Simulation summary

| Crystal | Space group | Functional | Result |
|---|---|---|---|
| Ga2Al2BSb5 | R3m | PET-OMat-S (machine-learned potential) | unit cell volume (hexagonal axes, 30 atoms) 833.3 Å³ |
| Pb4GeS3Se2 | I4mm, No. 107 | r²SCAN | volume of the unit cell (20 atoms) 540.9 Å³ |
| TaNb4Se2S2 | C2/m, No. 12 | LDA | volume of the unit cell (18 atoms) 309.1 Å³; volume per atom 17.17 Å³ |
| Rb3KSe2 | P-4m2, No. 115 | r²SCAN | cell volume 253.0 Å³; number of formula units Z 1 |
| rhombohedral Sb | R-3m, No. 166 | PBE+D3 | volume of the unit cell (hexagonal axes, 6 atoms) 178.4 Å³; volume per atom 29.74 Å³ |
| In2Cu | P-3m1, No. 164 | r²SCAN | unit cell volume (3 atoms) 61.64 Å³ |
| ScRhZn2 | I4/mmm, No. 139 | r2SCAN-L | unit cell volume 123.5 Å³; number of formula units Z 2 |
| FrLiS | Cmcm, No. 63 | PET-MAD-S 1.6+D3(BJ) (machine-learned potential) | unit-cell volume 418.3 Å³; number of formula units Z 4; volume per atom 34.86 Å³ |
| HfAu2Al | P63/mmc, No. 194 | HSE06 | volume of the conventional unit cell (8 atoms) 146.0 Å³ |
| HfZrPdH2 | I4mm | r²SCAN | cell volume V (Z = 2) 126.7 Å³ |
| HfMnPtRh | F-43m, No. 216 | LDA | unit-cell volume (Z = 4) 243.6 Å³; volume per atom 15.23 Å³ |
| In2AlSb2As | Imm2, No. 44 | PBEsol | unit cell volume (12 atoms) 363.6 Å³; volume per atom 30.30 Å³ |
| Li2MgGeS4 | I-4 | PET-OMat-S+D3(BJ) (machine-learned potential) | volume of the unit cell 323.5 Å³; number of formula units Z 2 |
| Rb2NaRhF6 | Fm-3m | r²SCAN | volume of the conventional unit cell 607.4 Å³; number of atoms in the cell 40 |
| Mg2HgZnTe4 | Pmm2, No. 25 | B1WC | cell volume V 255.2 Å³; number of formula units Z 1 |
| Ag2HfMoO6 | R-3, No. 148 | PET-OMAD-S (machine-learned potential) | unit cell volume (hexagonal axes, Z = 3) 358.5 Å³ |